Computed values

vdW-DF-cx gives Si2Te [#63] a single-layer E_vac − E_VBM (E_vac − E_F for a metal) of 4.10 eV, a vacuum-level shift from one side of a freestanding layer to the other of 0.00 eV, a calculated ΔE_g (free-standing 1L − bulk) of 0.00 eV and a net magnetic moment per unit area of a freestanding monolayer of 0 μB per nm².